{"formula": "tetragonal Co6PtMn", "sg": "P4/mmm", "xc": "GGA-PBEsol", "unit-cell volume [Å³]": 87.97, "number of atoms in the cell": 8}
{"formula": "Pd3CuH2", "sg": "R-3m", "xc": "r²SCAN", "unit-cell volume (hexagonal axes, 18 atoms) [Å³]": 185.0, "volume per atom [Å³]": 10.28}
{"formula": "tetragonal HfNi2Cu", "sg": "I4/mmm", "xc": "LAK", "unit-cell volume (8 atoms) [Å³]": 108.9}
{"formula": "monoclinic WP4", "sg": "C2/c", "xc": "r²SCAN", "unit-cell volume [Å³]": 325.6, "number of formula units Z": 4, "volume per atom [Å³]": 16.28}